Compound  Space group  Case  Method  Remark  Result  experiment
InSrBa₂O  P4/mmm, No. 123  -  r²SCAN  -  c 5.106 Å; density ρ 5.165 g cm⁻³; mean NN distance 2.891 Å  -
TlNO₃  R3m, No. 160  -  PBEsol  doubtful  c 9.511 Å  -
RbHgInF6  P312  -  r²SCAN  doubtful: two programs disagree under PBEsol  c 5.794 Å  -
CO₂  Pnma, No. 62  -  r2SCAN+D3(BJ)  -  c 3.650 Å; density ρ 1.738 g cm⁻³; mean NN distance 1.160 Å  CO2 (solid, Pa-3): density = 1.563 g/cm³ (dry ice)
NbPt3  P21/m  -  PBEsol  -  c 9.282 Å; lattice parameter β 100.69 °  -
NTe  Cmcm, No. 63  started as Cmcm  r2SCAN+rVV10  doubtful: two programs disagree under rev-vdW-DF2  c 4.217 Å; mean NN distance 1.980 Å; smallest separation between any tellurium atom and another atom 1.980 Å  -